MgV2O2(BO3) (Pbam) by r²SCAN+U shifted to the HSE06 gap -> refractive index at 589 nm (along a) 3.56, refractive index at 589 nm (along b) 3.30, refractive index at 589 nm (along c) 1.97
K3H2I3 (C2/m) by r²SCAN shifted to the HSE06 gap + spin-orbit coupling -> refractive index at 589 nm (at 18° from c) 1.69, refractive index at 589 nm (along b) 1.70, refractive index at 589 nm (at 28° from a) 1.72
Ag2HgSiS4 (Pmn21) by r²SCAN shifted to the HSE06 gap -> refractive index at 589 nm (along a) 2.69, refractive index at 589 nm (along b) 2.76, refractive index at 589 nm (along c) 2.89
CmCoH6 (R-3m) by r²SCAN shifted to the HSE06 gap -> refractive index at 589 nm (across c) 2.80, refractive index at 589 nm (along c) 2.92
Ba4InTe5 (I4) by r²SCAN+rVV10 shifted to the HSE06 gap -> refractive index at 589 nm (across c) 2.73, refractive index at 589 nm (along c) 2.36
KNiAsO4 (R-3) by r²SCAN+U shifted to the HSE06 gap -> refractive index at 589 nm (across c) 1.73, refractive index at 589 nm (along c) 1.71
BiInSe (Pnma) by r²SCAN shifted to the HSE06 gap + spin-orbit coupling -> refractive index at 589 nm (along a) 4.21, refractive index at 589 nm (along b) 3.49, refractive index at 589 nm (along c) 3.77
NaTlI2 (R-3m) by r²SCAN shifted to the HSE06 gap + spin-orbit coupling -> refractive index at 589 nm (across c) 2.27, refractive index at 589 nm (along c) 2.37